Computed values

Calculations on cubic potassium chlorostannate (space group No. 225) with PET-MAD-S 1.6 (machine-learned potential) yield a volume of the unit cell (Z = 4) of 1001 Å³ and a volume per atom of 27.80 Å³.

With r²SCAN, we obtain for Si7C (space group No. 8) a unit cell volume of 285.2 Å³, a number of formula units Z of 2 and a volume per atom of 17.83 Å³.

Calculations on Hf2SnN (space group No. 166) with HSE yield a unit cell volume (hexagonal axes, 12 atoms) of 201.8 Å³.

With BEEF-vdW, we obtain for Si3C2Sn (space group No. 156) a volume of the unit cell (12 atoms) of 186.9 Å³.

With r²SCAN, we obtain for Gd2NbO5 (space group Cm) a conventional cell volume of 455.4 Å³ and a number of formula units Z of 4.

Calculations on half-Heusler zirconium nickel stannide with r2SCAN+rVV10 yield a conventional cell volume of 226.3 Å³ and a number of formula units Z of 4.

With EAM (force field), we obtain for Co7Al (space group No. 225) a unit-cell volume of 375.3 Å³ and a number of formula units Z of 4.

With GFN1-xTB (tight binding), we obtain for SnGe6Si (space group No. 38) a unit-cell volume of 399.4 Å³ and a number of atoms in the cell of 16.